DFT results

As$_3$La$_2$Pd$_4$Sb in P$\bar{4}$m2, #115 by r2SCAN => ρλ product along the least favorable axis 31.3 ×10⁻¹⁶ Ω m²
RuSrY$_3$ in P6$_3$/mmc, #194 by r2SCAN => ρλ product along the least favorable axis 53.1 ×10⁻¹⁶ Ω m², spin polarization of the current -20 %
Ba6RhTe2I3 in C2/m by r2SCAN+rVV10 => ρλ product along the least favorable axis 107 ×10⁻¹⁶ Ω m², spin polarization of the current 29 %
B$_2$La$_2$Rh$_5$Zn in P4/mbm, #127 by r2SCAN => ρλ product along the least favorable axis 25.4 ×10⁻¹⁶ Ω m²
AgAl$_4$Ca in C2/m, #12 by r2SCAN => ρλ product along the least favorable axis 20.4 ×10⁻¹⁶ Ω m²
C14 HfOs$_2$ by r2SCAN => ρλ product along the least favorable axis 20.7 ×10⁻¹⁶ Ω m²
AgPdY$_3$ in P$\bar{1}$, #2 by r2SCAN => ρλ product along the least favorable axis 29.2 ×10⁻¹⁶ Ω m²
AgInSc$_4$ in C2/m, #12 by r2SCAN => ρλ product along the least favorable axis 37.7 ×10⁻¹⁶ Ω m², spin polarization of the current -18 %
La3Pt3Ga in C2/m by r2SCAN => ρλ product along the least favorable axis 25.4 ×10⁻¹⁶ Ω m²
C$_5$NSc$_{12}$ in C2/m, #12 by r2SCAN => ρλ product along the least favorable axis 232 ×10⁻¹⁶ Ω m², spin polarization of the current -12 %
Al$_4$CoGdSi$_2$ in P4/mmm, #123 by r2SCAN => ρλ product along the least favorable axis 32.3 ×10⁻¹⁶ Ω m²
AlAu$_4$Zn in C2/c, #15 by r2SCAN => ρλ product along the least favorable axis 16.1 ×10⁻¹⁶ Ω m²
Al$_2$MnSc$_6$ in P$\bar{6}$2m, #189 by r2SCAN => ρλ product along the least favorable axis 50.5 ×10⁻¹⁶ Ω m², spin polarization of the current -16 %
Ga$_7$PdSr$_2$ in P$\bar{4}$m2, #115 by r2SCAN => ρλ product along the least favorable axis 33.0 ×10⁻¹⁶ Ω m²
Ca$_3$Mg$_3$Sr in Cmmm, #65 by r2SCAN => ρλ product along the least favorable axis 19.4 ×10⁻¹⁶ Ω m²
Al$_{12}$Ni$_7$Y$_2$ in P$\bar{6}$, #174 by r2SCAN => ρλ product along the least favorable axis 52.8 ×10⁻¹⁶ Ω m²
CGeLaMn$_2$ in Cmcm, #63 by r2SCAN => ρλ product along the least favorable axis 177 ×10⁻¹⁶ Ω m²
AuS$_2$Ti in R$\bar{3}$m, #166 by r2SCAN => ρλ product along the least favorable axis 18.4 ×10⁻¹⁶ Ω m²
YMg3Ag2 in C2/m by r2SCAN => ρλ product along the least favorable axis 22.5 ×10⁻¹⁶ Ω m²
InPd$_2$Sn in Pmmn, #59 by r2SCAN => ρλ product along the least favorable axis 16.8 ×10⁻¹⁶ Ω m²
FeGaZr in Imma, #74 by r2SCAN => ρλ product along the least favorable axis 22.0 ×10⁻¹⁶ Ω m², spin polarization of the current 15 %
Sc4TiTa3N8 in R-3m by r2SCAN => ρλ product along the least favorable axis 13.7 ×10⁻¹⁶ Ω m²
BNiV in Cmcm, #63 by r2SCAN => ρλ product along the least favorable axis 22.3 ×10⁻¹⁶ Ω m²
Ga$_3$Ge$_2$La$_3$ in Cmcm, #63 by r2SCAN => ρλ product along the least favorable axis 31.4 ×10⁻¹⁶ Ω m²